First-principles data

formula	space group	theory	average volume per atom [Å3/atom]
cubic MgPtGe	F4̄3m	r²SCAN	18.4